Simulation summary

crystal	symmetry	theory	result
Sr₃Ni₄Sn₄	Immm, orthorhombic	r²SCAN	interband part of Im ε(ω) at a photon energy of 0.5 eV 63; interband part of Im ε(ω) at a photon energy of 0.75 eV 31; interband part of Im ε(ω) at a photon energy of 1 eV 29; interband part of Im ε(ω) at a photon energy of 1.25 eV 19; interband part of Im ε(ω) at a photon energy of 1.5 eV 14; interband part of Im ε(ω) at a photon energy of 2 eV 11
YNi₂Ga₃	Cmcm, orthorhombic	r²SCAN	interband part of Im ε(ω) at a photon energy of 3 eV 14; interband part of Im ε(ω) at a photon energy of 5 eV 11
HfNbGe	Pnma	r²SCAN	interband part of Im ε(ω) at a photon energy of 3 eV 14; interband part of Im ε(ω) at a photon energy of 5 eV 11
La₃Ni₄	Cmcm, orthorhombic	r²SCAN	interband part of Im ε(ω) at a photon energy of 0.5 eV 66; interband part of Im ε(ω) at a photon energy of 0.75 eV 50; interband part of Im ε(ω) at a photon energy of 1 eV 39; interband part of Im ε(ω) at a photon energy of 1.25 eV 28; interband part of Im ε(ω) at a photon energy of 1.5 eV 27; interband part of Im ε(ω) at a photon energy of 2 eV 24